Computed values

tetragonal Y3ScMg4 (P4/mmm, #123) was studied in r2SCAN meta-GGA, where its density of electronic states at εF equals 0.90 per eV per atom.
I4/mcm Mo5Si3 (101) on a C2/m Pt3Si (110) substrate was studied in r2SCAN+rVV10, where its ideal work of separation equals 4.00 J/m^2, its shortest interfacial contact distance equals 2.40 angstrom and its contact potential Vc equals -1.23 eV.